{"compound": "AlGaP2", "space_group": "R3m", "system": "hole transport", "method": "r²SCAN with spin–orbit coupling", "Seebeck coefficient α for a doping density of 1e+18/cm³ at 300 K [μV/K]": 545, "Seebeck coefficient α for a doping density of 1e+19/cm³ at 300 K [μV/K]": 350, "Seebeck coefficient α for a doping density of 1e+20/cm³ at 300 K [μV/K]": 176, "Seebeck coefficient α for a doping density of 1e+21/cm³ at 300 K [μV/K]": 53}
{"compound": "Bi12O20Ti", "space_group": "I23", "system": "mobile electrons", "method": "HSE06 with spin–orbit coupling", "Seebeck coefficient α for a doping density of 1e+18/cm³ at 300 K [μV/K]": -538, "Seebeck coefficient α for a doping density of 1e+19/cm³ at 300 K [μV/K]": -342, "Seebeck coefficient α for a doping density of 1e+20/cm³ at 300 K [μV/K]": -160, "Seebeck coefficient α for a doping density of 1e+21/cm³ at 300 K [μV/K]": -44}
{"compound": "Mg2OSe", "space_group": "Pmmn", "system": "mobile electrons", "method": "r²SCAN with spin–orbit coupling", "Seebeck coefficient α for a doping density of 1e+18/cm³ at 300 K [μV/K]": -328, "Seebeck coefficient α for a doping density of 1e+19/cm³ at 300 K [μV/K]": -155, "Seebeck coefficient α for a doping density of 1e+20/cm³ at 300 K [μV/K]": -75}
{"compound": "MoSe4W", "space_group": "Cmm2", "system": "hole transport", "method": "HSE06 with spin–orbit coupling", "Seebeck coefficient α for a doping density of 1e+18/cm³ at 300 K [μV/K]": 495, "Seebeck coefficient α for a doping density of 1e+19/cm³ at 300 K [μV/K]": 302, "Seebeck coefficient α for a doping density of 1e+20/cm³ at 300 K [μV/K]": 147, "Seebeck coefficient α for a doping density of 1e+21/cm³ at 300 K [μV/K]": 41}
{"compound": "ilmenite AgSbO3", "space_group": "R-3", "system": "holes", "method": "HSE06 with spin–orbit coupling", "Seebeck coefficient α for a doping density of 1e+18/cm³ at 300 K [μV/K]": 758, "Seebeck coefficient α for a doping density of 1e+19/cm³ at 300 K [μV/K]": 560, "Seebeck coefficient α for a doping density of 1e+20/cm³ at 300 K [μV/K]": 362, "Seebeck coefficient α for a doping density of 1e+21/cm³ at 300 K [μV/K]": 170}
{"compound": "Ba3Te2S", "space_group": "P-3m1", "system": "electrons", "method": "HSE06 with spin–orbit coupling", "Seebeck coefficient α for a doping density of 1e+18/cm³ at 300 K [μV/K]": -491, "Seebeck coefficient α for a doping density of 1e+19/cm³ at 300 K [μV/K]": -296, "Seebeck coefficient α for a doping density of 1e+20/cm³ at 300 K [μV/K]": -121, "Seebeck coefficient α for a doping density of 1e+21/cm³ at 300 K [μV/K]": -29}
{"compound": "B4Ho", "space_group": "P4/mbm", "system": "mobile electrons", "method": "r²SCAN with spin–orbit coupling", "remark": "The undoped crystal's own electrons and holes change the coefficient by 10 μV/K or more up to 10²¹ per cm³ at 300 K, up to 10²¹ at 600 K and up to 10²¹ at 900 K, and the second set's often at heavier doping and lower temperature too. Those values, of which some even have their sign reversed, hang on the overlap, and on giving electrons and holes the same relaxation time. r2SCAN can close a real gap", "Seebeck coefficient α for a doping density of 1e+18/cm³ at 300 K [μV/K]": 2, "Seebeck coefficient α for a doping density of 1e+19/cm³ at 300 K [μV/K]": 2, "Seebeck coefficient α for a doping density of 1e+20/cm³ at 300 K [μV/K]": 2, "Seebeck coefficient α for a doping density of 1e+21/cm³ at 300 K [μV/K]": -3}
{"compound": "palmierite-type O8P2Sr3", "system": "hole transport", "method": "r²SCAN with spin–orbit coupling", "Seebeck coefficient α for a doping density of 1e+18/cm³ at 300 K [μV/K]": 698, "Seebeck coefficient α for a doping density of 1e+19/cm³ at 300 K [μV/K]": 500, "Seebeck coefficient α for a doping density of 1e+20/cm³ at 300 K [μV/K]": 305, "Seebeck coefficient α for a doping density of 1e+21/cm³ at 300 K [μV/K]": 129}